{"compound": "In4NP3", "space_group": "Pmm2", "method": "PET-MAD-S 1.6 (machine-learned potential)", "average volume per atom [Å³ per atom]": 22.7}
{"compound": "SnHg2ZnTe4 (tin mercury zinc telluride)", "space_group": "P-4m2", "method": "HISS+SOC", "calculated E_g (direct) [eV]": 1.050, "directional harmonic mean hole mass ⟨1/m_h*⟩⁻¹ [mₑ]": 0.558}
{"compound": "CsCuAlF6", "space_group": "Pnma", "method": "r²SCAN", "compression modulus [GPa]": 52}
{"compound": "cubic niobium nitride", "system": "neutral missing N atom, N-rich regime", "method": "r²SCAN", "formation enthalpy [eV]": 0.65}
{"compound": "TiRuCN", "space_group": "R-3m", "method": "PBEsol", "remark": "without LO-TO splitting", "highest optical phonon frequency at Γ [cm⁻¹]": 644}
{"compound": "Sr5Ag2N (strontium silver nitride)", "space_group": "Fmmm", "method": "r2SCAN+rVV10", "ε_2^inter(0.5 eV)": 31, "ε_2^inter(0.75 eV)": 24, "ε_2^inter(1 eV)": 19, "ε_2^inter(1.25 eV)": 13, "ε_2^inter(1.5 eV)": 8.0, "ε_2^inter(2 eV)": 4.6}
{"compound": "Hg2ZnSeTe2", "space_group": "P3m1", "system": "at a pressure of 4 GPa", "method": "r²SCAN", "spectral reflectance at 589 nm [%]": 32.79, "refractive index at 589 nm": 3.437, "refractive index at 193 nm": 1.724, "imaginary part of the refractive index at 193 nm": 2.241}
{"compound": "Fe-Ni-Pd-Pt compound Fe2Ni2Pd2Pt", "space_group": "C2/m", "method": "r²SCAN", "mean Bader effective charge Q_B of Fe [e]": 0.74, "mean Bader effective charge Q_B of Ni [e]": 0.05, "mean Bader effective charge Q_B of Pd [e]": -0.39, "mean Bader effective charge Q_B of Pt [e]": -0.81}
{"compound": "Nb-W-Mo compound NbW2Mo", "space_group": "Immm", "method": "r²SCAN", "shear modulus G [GPa]": 122, "modulus of elasticity in tension [GPa]": 319, "Poisson ratio": 0.30, "D_calc [g/cc]": 14.2, "incompressibility K [GPa]": 271, "universal anisotropy index (5G_V/G_R + K_V/K_R − 6)": 0.20}
{"compound": "Sr2PdCuP2 (strontium palladium copper phosphide)", "space_group": "P-6m2", "method": "r²SCAN", "bare conduction-electron plasma energy E_p [eV]": 3.67, "lowest principal unscreened plasma frequency [eV]": 0.10, "lowest plasmon frequency [eV]": 13.86, "solar absorptance at zero transmittance [%]": 58, "light transmittance τ_v of a 10 nm layer [%]": 44, "spectral width of the indefinite-permittivity range [eV]": 0.51}
{"compound": "SmMoO4F", "space_group": "P21/c", "system": "(001) slab, terminated by O over F (out of OF), O (out of OF) and Mo", "method": "r²SCAN", "remark": "4f levels left out", "energy of filled surface states above the top of the valence band [eV]": 0.15, "isotropic surface stress f (tensile positive) [N/m]": 0.8}
{"compound": "LiScSe2 (lithium scandium selenide)", "space_group": "P-3m1", "system": "at the lattice parameters of LiScS2", "method": "r²SCAN", "mean nearest-neighbor separation [Å]": 2.614, "average distance from the Se site to its 6 nearest neighbors [Å]": 2.623}
{"compound": "Sr-Zn compound Sr3Zn5", "space_group": "C2/m", "method": "r²SCAN", "zinc 3d occupation number per atom": 10, "Zn 3d-band center vs. E_F (occupied states) [eV]": -7.35}
{"compound": "NiPtSnO6 (nickel platinum tin oxide)", "space_group": "P42nm", "method": "r2SCAN+U", "mean Bader effective charge Q_B of Ni [e]": 1.46, "mean Bader effective charge Q_B of Pt [e]": 2.00, "mean Bader effective charge Q_B of Sn [e]": 2.59, "mean Bader effective charge Q_B of O [e]": -1.01}
{"compound": "YbOs2Al10", "space_group": "Cmcm", "method": "r²SCAN", "stiffness coefficient c11 [GPa]": 235, "stiffness coefficient c12 [GPa]": 63.6, "stiffness coefficient c13 [GPa]": 68.8, "stiffness coefficient c22 [GPa]": 279, "stiffness coefficient c23 [GPa]": 63.8, "stiffness coefficient c33 [GPa]": 233}
{"compound": "ZrSi on BAs(110)", "method": "r²SCAN", "energy per unit interface area [J m⁻²]": 0.966}
{"compound": "SrTeO3·H2O", "space_group": "P21/c", "system": "(010) slab, terminated by O over Te, from the bulk band edges", "method": "r2SCAN+rVV10", "conduction band minimum below the vacuum level [eV]": 2.37}
{"compound": "Pb(SH)2", "space_group": "Pm", "method": "r2SCAN shifted to the HSE06 gap+SOC", "calculated onset–gap separation (E_onset − E_gap) [eV]": 0.21, "photon energy at which the direct absorption coefficient reaches 10 μm⁻¹ [eV]": 2.25, "direct optical absorption coefficient α at λ = 589 nm [per μm]": 6.4, "ideal solar cell efficiency η (thickness L = 0.5 μm, direct absorption) [%]": 25.1}
{"compound": "Mn-Pd-Bi compound MnPd12Bi3", "space_group": "P4/mmm", "system": "(001) slab", "method": "r²SCAN", "specific surface energy [J m⁻²]": 1.13}
{"compound": "BaGeS3", "space_group": "C2/m", "method": "r2SCAN+rVV10", "E(VB) − E(VB−1) [eV]": 0.12}
{"compound": "CaPbAc2O6 (calcium lead actinium oxide)", "space_group": "P21/c", "method": "r2SCAN shifted to the HSE06 gap", "n (λ = 589 nm, E nearly ⊥ ab)": 2.06, "refractive index at 589 nm for light polarized along b": 2.09, "index of refraction at 589 nm along a principal axis tilted 8° from a": 2.10}
{"compound": "Ga2GeTe", "space_group": "I-42d", "system": "H at an interstitial site", "method": "r2SCAN+rVV10 with HSE06 band edges", "(1-/1+) defect level above the top of the valence band [eV]": 0.50, "(1-/1+) defect level below the bottom of the conduction band [eV]": 0.63}
{"compound": "σ-Ni2P2O7", "space_group": "P21/c", "method": "r2SCAN+U", "compression modulus [GPa]": 137}
{"compound": "Sr-Al-Sn compound Sr3Al2Sn4", "space_group": "C2/m", "method": "r²SCAN", "stiffness coefficient c44 [GPa]": 22.3, "stiffness coefficient c55 [GPa]": 24.8, "stiffness coefficient c66 [GPa]": 33.6, "stiffness coefficient c15 [GPa]": 3.4, "stiffness coefficient c25 [GPa]": -5.4, "stiffness coefficient c35 [GPa]": -4.7}